First-principles data

Calculations on tetragonal Rh-Nb-Sn compound Rh2NbSn [I4/mmm] with DFT-r2SCAN yield an electric field gradient (EFG) Vzz at tin nuclei of 9.77 ×10²¹ V/m² and a ηQ(Sn) of 0.00. Calculations on monoclinic manganese fluoride (MnF3) [C2/c] with r²SCAN+U and HSE06 yield a wavenumber of the most intense infrared band of 523 cm-1, a highest infrared intensity among the vibrational modes of 431 km/mol, an infrared intensity sum of 1578 km/mol and a highest polar LO phonon frequency of 718 cm-1. Calculations on orthorhombic Sc-Ag-Sn compound Sc6Ag5Sn [Immm] with DFT-r2SCAN (remark: metallic, and in good metals electrons carry most of the heat) yield a Pugh ratio (K/G) of 2.70, a speed of longitudinal sound waves of 4.53 km s⁻¹, a speed of sound (transverse waves) of 2.25 km s⁻¹, a Debye-averaged speed of sound of 2.53 km s⁻¹, a Debye temperature of 275 K and a minimum lattice thermal conductivity κ_min of 0.67 W m-1 K-1. Calculations on trigonal sodium palladium carbide (Na2PdC2) [P-3m1] with DFT-r2SCAN yield an E above hull of 23 meV/atom, an E_coh per atom of 4.33 eV/atom and a density of 3.27 g cm⁻³. Calculations on a defect pair of substitutional Si on the Ga site and a Ga vacancy in monoclinic indium gallium zinc oxide (InGaZnO4) [P2/m] (atomically ordered alloy) with PBE0 (remark: the host may rearrange around Si_Ga–v_Ga(+1); Si_Ga–v_Ga can rearrange into a lower defect; the host may rearrange around v_Ga(0); v_Ga can rearrange into a lower defect) yield a binding energy Eb (> 0 is attractive) for Si_Ga^{•} + V_Ga^{×} -> (Si_Ga–V_Ga)^{•} of 0.75 eV. Calculations on alpha-Sn2Bi2O7 [Cc] with DFT-r2SCAN yield an E above hull of 0.0 meV/atom, an E_coh per atom of 4.45 eV/atom, a density of 8.25 g cm⁻³ and a formation energy with SOC of -1.541 eV/atom. With MACE-MPA-0 (machine-learned potential), we obtain for cubic Ru-Co compound Ru7Co [Fm-3m] a longitudinal acoustic velocity (polycrystalline average) of 6.877 km s⁻¹, a transverse acoustic velocity vT in polycrystalline form of 4.027 km s⁻¹ and a Debye temperature derived from elastic moduli of 556.5 K. With DFT-r2SCAN, we obtain for monoclinic Cu-Au-Ga compound Cu5Au6Ga [P2/m] an elastic tensor component C46 of 1.5 GPa. Calculations on Cs2KCrBr6 [Fm-3m] with DFT-r2SCAN yield a formation energy of -1.79 eV/atom. Calculations on cubic Sc-Ir-Pd-Sn compound ScIrPdSn [F-43m] with DFT-r2SCAN yield a bulk modulus B of 166 GPa. Calculations on hexagonal Hg2NaO2I [P6222] with DFT-r2SCAN (remark: signs depend on the cell's orientation) yield a purely electronic Pockels coefficient r41 of 0.00 pm/V. With DFT-r2SCAN, we obtain for Ba2(O2)F2 [C2/m] an ion-clamped dielectric constant of 2.70, a lattice contribution to the permittivity ε_latt of 5.85, a refractive index n of 1.64, a birefringence of 0.062, a reflectance in the transparent region below the gap of 0.059 and an electronic polarisability of 9.75 Å³ per formula unit.